In the lab, MnO (Fm-3m) shows a density of 5.4 g/cm³ (298 K). r2SCAN+U predicts that rock-salt manganese monoxide has a distance to the convex hull of 0.0 meV/atom and a density ρ of 5.38 g cm⁻³.
r²SCAN predicts that Y2ZrS5 (Pnma, #62) (absolute temperature 300 K) has a 50% quantile of the κ_L-weighted phonon frequency distribution of 50 cm-1 and a 90% quantile of the κ_L-weighted phonon frequency distribution of 141 cm-1.